r2SCAN meta-GGA gives monoclinic lanthanum pentaphosphate (space group P2₁/c) an average Bader volume per La atom of 18.1 Å^3, an average Bader volume per P atom of 2.9 Å^3 and an average Bader volume per O atom of 16.4 Å^3.
r2SCAN+rVV10 predicts that monoclinic C₄H₁₂Cu₂F₄N₂O₄ (space group C2/c) has an average Bader volume per N atom of 14.1 Å^3, an average Bader volume per H atom of 2.9 Å^3, an average Bader volume per Cu atom of 9.3 Å^3, an average Bader volume per C atom of 10.3 Å^3, an average Bader volume per O atom of 16.1 Å^3 and an average Bader volume per F atom of 14.7 Å^3.
r2SCAN meta-GGA gives orthorhombic Pd₆Nd₃Sb₅ (space group Pmmn) an average Bader volume per Nd atom of 20.5 Å^3, an average Bader volume per Pd atom of 20.2 Å^3 and an average Bader volume per Sb atom of 24.5 Å^3.
r2SCAN+rVV10 predicts that rhombohedral AlIrCaSr (space group R3m) has an average Bader volume per Sr atom of 29.8 Å^3, an average Bader volume per Ca atom of 30.3 Å^3, an average Bader volume per Ir atom of 48.4 Å^3 and an average Bader volume per Al atom of 12.8 Å^3.
r2SCAN+rVV10 predicts that rhombohedral CrBiTe₂ (space group R3̄m) has an average Bader volume per Bi atom of 38.3 Å^3, an average Bader volume per Cr atom of 11.7 Å^3 and an average Bader volume per Te atom of 33.9 Å^3.
r2SCAN meta-GGA gives orthorhombic AlGaCa₃Ge₂ (space group Imm2) an average Bader volume per Ca atom of 15.4 Å^3, an average Bader volume per Ga atom of 28.6 Å^3, an average Bader volume per Al atom of 16.6 Å^3 and an average Bader volume per Ge atom of 39.5 Å^3.
r2SCAN meta-GGA gives VMoPt4 (space group P4/mmm) an average Bader volume per V atom of 9.4 Å^3, an average Bader volume per Mo atom of 12.4 Å^3 and an average Bader volume per Pt atom of 16.9 Å^3.
r2SCAN meta-GGA gives V2Cr4Zn3C3 (space group C2/c) an average Bader volume per V atom of 9.7 Å^3, an average Bader volume per Cr atom of 10.1 Å^3, an average Bader volume per Zn atom of 16.2 Å^3 and an average Bader volume per C atom of 9.8 Å^3.
r2SCAN meta-GGA predicts that orthorhombic Pd₃La₂Ge₅ (space group Ibam) has an average Bader volume per La atom of 21.8 Å^3, an average Bader volume per Pd atom of 19.8 Å^3 and an average Bader volume per Ge atom of 18.5 Å^3.
r2SCAN+rVV10 predicts that SrAs2Se4 (space group P1) has an average Bader volume per Sr atom of 19.7 Å^3, an average Bader volume per As atom of 22.0 Å^3 and an average Bader volume per Se atom of 33.9 Å^3.
r2SCAN meta-GGA predicts that orthorhombic IrSnO₄ (space group Cmmm) has an average Bader volume per Sn atom of 10.0 Å^3, an average Bader volume per Ir atom of 12.4 Å^3 and an average Bader volume per O atom of 11.6 Å^3.
r2SCAN meta-GGA predicts that tetragonal Pt₅Pd₃ (space group P4/mmm) has an average Bader volume per Pd atom of 13.9 Å^3 and an average Bader volume per Pt atom of 15.9 Å^3.
r2SCAN meta-GGA predicts that cubic neptunium hexaboride (space group Pm3̄m) has an average Bader volume per Np atom of 19.8 Å^3 and an average Bader volume per B atom of 8.2 Å^3.
r2SCAN meta-GGA gives orthorhombic AgHf₂Sc (space group Pmma) an average Bader volume per Sc atom of 12.8 Å^3, an average Bader volume per Hf atom of 22.8 Å^3 and an average Bader volume per Ag atom of 26.3 Å^3.
r2SCAN meta-GGA predicts that orthorhombic LaOS (space group Cmce) has an average Bader volume per La atom of 19.4 Å^3, an average Bader volume per O atom of 14.8 Å^3 and an average Bader volume per S atom of 24.4 Å^3.
r2SCAN+rVV10 gives AuInS2 (space group P21) an average Bader volume per Au atom of 28.7 Å^3, an average Bader volume per In atom of 16.2 Å^3 and an average Bader volume per S atom of 25.8 Å^3.
r2SCAN meta-GGA gives trigonal AlNi₆Hf₂ (space group P3̄m1) an average Bader volume per Hf atom of 13.2 Å^3, an average Bader volume per Ni atom of 14.2 Å^3 and an average Bader volume per Al atom of 5.8 Å^3.
r2SCAN meta-GGA predicts that cubic AgBa₄ (space group Pm3̄m) has an average Bader volume per Ba atom of 60.2 Å^3 and an average Bader volume per Ag atom of 55.0 Å^3.
r2SCAN meta-GGA predicts that monoclinic Ir₆Zr₅Sc (space group C2/m) has an average Bader volume per Sc atom of 9.4 Å^3, an average Bader volume per Zr atom of 12.6 Å^3 and an average Bader volume per Ir atom of 23.1 Å^3.
r2SCAN meta-GGA gives Ca2MgTaO6 (space group P21/c) an average Bader volume per Ca atom of 11.6 Å^3, an average Bader volume per Mg atom of 4.5 Å^3, an average Bader volume per Ta atom of 8.8 Å^3 and an average Bader volume per O atom of 13.9 Å^3.
r2SCAN meta-GGA gives orthorhombic cesium perrhenate an average Bader volume per Cs atom of 35.4 Å^3, an average Bader volume per Re atom of 12.1 Å^3 and an average Bader volume per O atom of 19.0 Å^3.
r2SCAN meta-GGA predicts that monoclinic Sc₆ON₅ (space group C2/m) has an average Bader volume per Sc atom of 8.8 Å^3, an average Bader volume per O atom of 12.7 Å^3 and an average Bader volume per N atom of 14.0 Å^3.
r2SCAN meta-GGA predicts that hexagonal Al₃Zn₂Sr (space group P6/mmm) has an average Bader volume per Sr atom of 19.2 Å^3, an average Bader volume per Zn atom of 21.6 Å^3 and an average Bader volume per Al atom of 18.4 Å^3.
r2SCAN meta-GGA predicts that KNaMg2Si4O10F2 (space group C2/m) has an average Bader volume per K atom of 20.8 Å^3, an average Bader volume per Na atom of 6.9 Å^3, an average Bader volume per Mg atom of 4.4 Å^3, an average Bader volume per Si atom of 2.8 Å^3, an average Bader volume per O atom of 16.2 Å^3 and an average Bader volume per F atom of 15.5 Å^3.